Calculated properties

PBE run on Ba3In2O6 (space group I4/mmm) finished: cell volume V (22 atoms) = 392.7 Å³, volume per atom = 17.85 Å³
PBEsol run on LiCuCl2 (space group Pmn21) finished: volume of the conventional unit cell = 154.0 Å³, number of formula units Z = 2, volume per atom = 19.25 Å³
PET-MAD-S 1.6 (machine-learned potential) run on ZrNbN2 (space group I41/amd) finished: unit cell volume (Z = 4) = 183.8 Å³
PET-OMAD-S (machine-learned potential) run on Cd2Sn2AsP3 (space group Cm) finished: cell volume (32 atoms) = 826.7 Å³
r²SCAN run on Li2CdHfS4 (space group Pmn2_1) finished: cell volume (Z = 2) = 369.0 Å³, volume per atom = 23.06 Å³
LDA run on NaYIn2Br6 (space group R3) finished: conventional cell volume (hexagonal axes) = 933.4 Å³, number of formula units Z = 3, volume per atom = 31.11 Å³
PET-MAD-S 1.6 (machine-learned potential) run on Ta2Ru2IrCo3 (space group C2/m) finished: volume of the conventional unit cell = 214.2 Å³, number of formula units Z = 2
HSE06 run on Sr2CoCuP2 (space group P-6m2) finished: cell volume (Z = 1) = 120.6 Å³, volume per atom = 20.10 Å³
PBE run on Nb2BS MAX phase finished: cell volume (Z = 2) = 113.8 Å³
r²SCAN run on CsBe2ScF8 (space group R-3) finished: conventional cell volume (hexagonal axes, Z = 3) = 557.3 Å³
rev-vdW-DF2 run on Zr2N2BrI (space group Pmm2) finished: conventional cell volume = 137.7 Å³, number of formula units Z = 1
MACE-MPA-0 (a learned potential that was trained on PBE), at its own relaxed structure and not DFT's run on V5Si3 (space group I4/mcm) finished: volume of the conventional unit cell (32 atoms) = 415.4 Å³